Calculated properties

Q: What does r2SCAN+rVV10 give for Ca3InP (C2/m)?
A: The mean Bader basin volume (Ca) is 17.1 Å³, the mean Bader basin volume (In) is 58.6 Å³ and the mean Bader basin volume (P) is 41.6 Å³.

Task: estimate the r2SCAN+rVV10 result for C6H5CuOS (P212121).
Answer: mean Bader basin volume (Cu) 16.3 Å³, mean Bader basin volume (H) 5.3 Å³, mean Bader basin volume (C) 10.2 Å³, mean Bader basin volume (O) 15.9 Å³ and mean Bader basin volume (S) 21.4 Å³

Task: estimate the r²SCAN result for Ag2AuSn4 (C2/m).
Answer: mean Bader basin volume (Ag) 19.3 Å³, mean Bader basin volume (Au) 24.6 Å³ and mean Bader basin volume (Sn) 25.2 Å³

Q: What does r²SCAN give for ZnCrO4 (Cmcm)?
A: The mean Bader basin volume (Zn) is 8.6 Å³, the mean Bader basin volume (Cr) is 7.2 Å³ and the mean Bader basin volume (O) is 14.0 Å³.

Q: What does r2SCAN+U give for Tb2ZnMnO6 (P21/c)?
A: The mean Bader basin volume (Tb) is 13.2 Å³, the mean Bader basin volume (Zn) is 8.2 Å³, the mean Bader basin volume (Mn) is 6.5 Å³ and the mean Bader basin volume (O) is 11.6 Å³.

Q: What does r²SCAN give for CrPd6Ag (P4/mmm)?
A: The mean Bader basin volume (Cr) is 10.5 Å³, the mean Bader basin volume (Pd) is 15.9 Å³ and the mean Bader basin volume (Ag) is 15.0 Å³.

Q: What does r²SCAN give for NaBa4Al2B8O18Br3 (P42nm)?
A: The mean Bader basin volume (Na) is 10.2 Å³, the mean Bader basin volume (Ba) is 25.0 Å³, the mean Bader basin volume (Al) is 3.5 Å³, the mean Bader basin volume (B) is 1.4 Å³, the mean Bader basin volume (O) is 15.4 Å³ and the mean Bader basin volume (Br) is 36.2 Å³.

Task: estimate the r2SCAN+rVV10 result for Tl3HfSb3Se8 (R-3m).
Answer: mean Bader basin volume (Tl) 30.7 Å³, mean Bader basin volume (Hf) 13.8 Å³, mean Bader basin volume (Sb) 21.9 Å³ and mean Bader basin volume (Se) 32.0 Å³

Task: estimate the r²SCAN result for V3Pd2Pt3 (Immm).
Answer: mean Bader basin volume (V) 9.8 Å³, mean Bader basin volume (Pd) 15.5 Å³ and mean Bader basin volume (Pt) 18.8 Å³

Task: estimate the r2SCAN+U result for Rb2SrPuBr6 (P21/c).
Answer: mean Bader basin volume (Rb) 30.4 Å³, mean Bader basin volume (Sr) 19.6 Å³, mean Bader basin volume (Pu) 25.4 Å³ and mean Bader basin volume (Br) 45.5 Å³

Task: estimate the r²SCAN result for PrNiIn (P-62m).
Answer: mean Bader basin volume (Pr) 21.5 Å³, mean Bader basin volume (Ni) 19.9 Å³ and mean Bader basin volume (In) 24.0 Å³

Task: estimate the r²SCAN result for Ca7Mg6Si14 (P6/mmm).
Answer: mean Bader basin volume (Ca) 14.4 Å³, mean Bader basin volume (Mg) 7.6 Å³ and mean Bader basin volume (Si) 32.9 Å³